First-principles data

crystal & space group & functional & result \\
\hline
tetragonal SrNiSn3 & I4mm, No. 107 & DFT-r2SCAN & plasma frequency ω_p 4.21 eV; Fermi-surface rms average of v_F 6.90 ×10⁵ m/s; resistivity–mean free path product (ρλ) 20.3 ×10⁻¹⁶ Ω m²; lowest Drude plasma frequency 3.78 eV; max. plasma freq. 4.41 eV; resistivity–mean free path product along the best axis 19.2 ×10⁻¹⁶ Ω m² \\
monoclinic Ag2CdSiSeS3 & Cm, No. 8 & DFT-r2SCAN & elastic tensor component C11 92.7 GPa; elastic tensor component C12 39.9 GPa; elastic tensor component C13 52.4 GPa; elastic tensor component C22 83.5 GPa; elastic tensor component C23 49.6 GPa; elastic tensor component C33 75.0 GPa \\